Calculations on amorphous 51TiO2-49TeO2 (mol%) with r2SCAN+rVV10 (remark: a learned potential made the glass; this method failed its lab check; its conductivities tend to be low) yield a 600 K thermal conductivity by the Allen-Feldman (AF) method of 0.849 W m⁻¹ K⁻¹.
Calculations on a-Ge24Sb13Te63 with r2SCAN+rVV10 (remark: a learned potential made the glass; this method failed its lab check; its conductivities tend to be low) yield a 600 K thermal conductivity by the Allen-Feldman (AF) method of 0.154 W m⁻¹ K⁻¹.
Calculations on a-Ge43Si17Se40 with r2SCAN+rVV10 (remark: a learned potential made the glass; this method failed its lab check; its conductivities tend to be low) yield a 600 K thermal conductivity by the Allen-Feldman (AF) method of 0.230 W m⁻¹ K⁻¹.
With r2SCAN+rVV10, we obtain for an amorphous solid of 80.0% TeO2, 15.0% Li2O, 5.0% Nb2O5 by moles (remark: a learned potential made the glass; this method failed its lab check; its conductivities tend to be low) a 100 K thermal conductivity by the Allen-Feldman (AF) method of 0.304 W m⁻¹ K⁻¹, a 150 K thermal conductivity by the Allen-Feldman (AF) method of 0.398 W m⁻¹ K⁻¹, a 200 K thermal conductivity by the Allen-Feldman (AF) method of 0.465 W m⁻¹ K⁻¹, a 250 K thermal conductivity by the Allen-Feldman (AF) method of 0.513 W m⁻¹ K⁻¹, a 400 K thermal conductivity by the Allen-Feldman (AF) method of 0.592 W m⁻¹ K⁻¹ and a 500 K thermal conductivity by the Allen-Feldman (AF) method of 0.616 W m⁻¹ K⁻¹.
Calculations on amorphous 22.7Y2O3-40.5HfO2-36.8ZrO2 (mol%) with r2SCAN+rVV10 (remark: a learned potential made the glass; this method failed its lab check; its conductivities tend to be low) yield a 100 K thermal conductivity by the Allen-Feldman (AF) method of 0.445 W m⁻¹ K⁻¹, a 150 K thermal conductivity by the Allen-Feldman (AF) method of 0.622 W m⁻¹ K⁻¹, a 200 K thermal conductivity by the Allen-Feldman (AF) method of 0.748 W m⁻¹ K⁻¹, a 250 K thermal conductivity by the Allen-Feldman (AF) method of 0.835 W m⁻¹ K⁻¹, a 400 K thermal conductivity by the Allen-Feldman (AF) method of 0.970 W m⁻¹ K⁻¹ and a 500 K thermal conductivity by the Allen-Feldman (AF) method of 1.01 W m⁻¹ K⁻¹.
With r2SCAN+rVV10, we obtain for amorphous C81H19 at 2.819 g/cm³ (remark: a learned potential made the glass; the glass is under strong stress; this method failed its lab check; its conductivities tend to be low) a 100 K thermal conductivity by the Allen-Feldman (AF) method of 0.437 W m⁻¹ K⁻¹, a 150 K thermal conductivity by the Allen-Feldman (AF) method of 0.840 W m⁻¹ K⁻¹, a 200 K thermal conductivity by the Allen-Feldman (AF) method of 1.25 W m⁻¹ K⁻¹, a 250 K thermal conductivity by the Allen-Feldman (AF) method of 1.63 W m⁻¹ K⁻¹, a 400 K thermal conductivity by the Allen-Feldman (AF) method of 2.48 W m⁻¹ K⁻¹ and a 500 K thermal conductivity by the Allen-Feldman (AF) method of 2.82 W m⁻¹ K⁻¹.
Calculations on amorphous Al40Mg31Si29 oxide with r2SCAN+rVV10 (remark: a learned potential made the glass; this method failed its lab check; its conductivities tend to be low) yield a 100 K thermal conductivity by the Allen-Feldman (AF) method of 0.542 W m⁻¹ K⁻¹, a 150 K thermal conductivity by the Allen-Feldman (AF) method of 0.810 W m⁻¹ K⁻¹, a 200 K thermal conductivity by the Allen-Feldman (AF) method of 1.00 W m⁻¹ K⁻¹, a 250 K thermal conductivity by the Allen-Feldman (AF) method of 1.14 W m⁻¹ K⁻¹, a 400 K thermal conductivity by the Allen-Feldman (AF) method of 1.36 W m⁻¹ K⁻¹ and a 500 K thermal conductivity by the Allen-Feldman (AF) method of 1.43 W m⁻¹ K⁻¹.
With r2SCAN+rVV10, we obtain for amorphous 49.5HfO2-40.7ZrO2-9.9Sc2O3 (mol%) (remark: a learned potential made the glass; this method failed its lab check; its conductivities tend to be low) a 600 K thermal conductivity by the Allen-Feldman (AF) method of 1.11 W m⁻¹ K⁻¹.
Calculations on a-Si0.5Al0.35Sr0.15O1.413N0.175 with r2SCAN+rVV10 (remark: a learned potential made the glass; this method failed its lab check; its conductivities tend to be low) yield a 100 K thermal conductivity by the Allen-Feldman (AF) method of 0.401 W m⁻¹ K⁻¹, a 150 K thermal conductivity by the Allen-Feldman (AF) method of 0.574 W m⁻¹ K⁻¹, a 200 K thermal conductivity by the Allen-Feldman (AF) method of 0.699 W m⁻¹ K⁻¹, a 250 K thermal conductivity by the Allen-Feldman (AF) method of 0.790 W m⁻¹ K⁻¹, a 400 K thermal conductivity by the Allen-Feldman (AF) method of 0.948 W m⁻¹ K⁻¹ and a 500 K thermal conductivity by the Allen-Feldman (AF) method of 1.00 W m⁻¹ K⁻¹.
Calculations on a-Ge10Si5S85 with r2SCAN+rVV10 (remark: a learned potential made the glass; this method failed its lab check; its conductivities tend to be low) yield a 100 K thermal conductivity by the Allen-Feldman (AF) method of 0.138 W m⁻¹ K⁻¹, a 150 K thermal conductivity by the Allen-Feldman (AF) method of 0.151 W m⁻¹ K⁻¹, a 200 K thermal conductivity by the Allen-Feldman (AF) method of 0.157 W m⁻¹ K⁻¹, a 250 K thermal conductivity by the Allen-Feldman (AF) method of 0.161 W m⁻¹ K⁻¹, a 400 K thermal conductivity by the Allen-Feldman (AF) method of 0.165 W m⁻¹ K⁻¹ and a 500 K thermal conductivity by the Allen-Feldman (AF) method of 0.166 W m⁻¹ K⁻¹.
Calculations on amorphous In10S71Se19 with r2SCAN+rVV10 (remark: a learned potential made the glass; this method failed its lab check; its conductivities tend to be low) yield a 100 K thermal conductivity by the Allen-Feldman (AF) method of 0.134 W m⁻¹ K⁻¹, a 150 K thermal conductivity by the Allen-Feldman (AF) method of 0.143 W m⁻¹ K⁻¹, a 200 K thermal conductivity by the Allen-Feldman (AF) method of 0.146 W m⁻¹ K⁻¹, a 250 K thermal conductivity by the Allen-Feldman (AF) method of 0.148 W m⁻¹ K⁻¹, a 400 K thermal conductivity by the Allen-Feldman (AF) method of 0.151 W m⁻¹ K⁻¹ and a 500 K thermal conductivity by the Allen-Feldman (AF) method of 0.151 W m⁻¹ K⁻¹.
Calculations on amorphous 69.5Al2O3-22SrO-8.5ZrO2 (mol%) with r2SCAN+rVV10 (remark: a learned potential made the glass; this method failed its lab check; its conductivities tend to be low) yield a 600 K thermal conductivity by the Allen-Feldman (AF) method of 1.44 W m⁻¹ K⁻¹.
Calculations on amorphous 19Nb2O5-10.7BaO-70.2TeO2 (mol%) with r2SCAN+rVV10 (remark: a learned potential made the glass; this method failed its lab check; its conductivities tend to be low) yield a 600 K thermal conductivity by the Allen-Feldman (AF) method of 0.622 W m⁻¹ K⁻¹.
With r2SCAN+rVV10, we obtain for amorphous 92SiO2-8ZrO2 (mol%) (remark: a learned potential made the glass; this method failed its lab check; its conductivities tend to be low) a 600 K thermal conductivity by the Allen-Feldman (AF) method of 1.06 W m⁻¹ K⁻¹.
Calculations on amorphous 77ZnO-13GeO2-10SiO2 (mol%) with r2SCAN+rVV10 (remark: a learned potential made the glass; this method failed its lab check; its conductivities tend to be low) yield a 600 K thermal conductivity by the Allen-Feldman (AF) method of 0.788 W m⁻¹ K⁻¹.
Calculations on a-Sb40Ge24Se36 with r2SCAN+rVV10 (remark: a learned potential made the glass; this method failed its lab check; its conductivities tend to be low) yield a 600 K thermal conductivity by the Allen-Feldman (AF) method of 0.157 W m⁻¹ K⁻¹.